Computed values

Sr3Ca2Si2N6 [C2/c], mobile holes (h⁺) by HSE06 + SOC → thermopower at 600 K for a doping level of 1e+18 cm⁻³ 654 uV/K, thermopower at 600 K for a doping level of 1e+19 cm⁻³ 456 uV/K, thermopower at 600 K for a doping level of 1e+20 cm⁻³ 263 uV/K, thermopower at 600 K for a doping level of 1e+21 cm⁻³ 102 uV/K
C14H10O2N4 [P-1] by r2SCAN+rVV10 → average Bader volume of C 9.3 Å3, average Bader volume of H 6.3 Å3, average Bader volume of O 13.9 Å3, average Bader volume of N 14.8 Å3